SrCaCo(PO4)2 [P-1] by r2SCAN+U -> net magnetization 0.00 μB per atom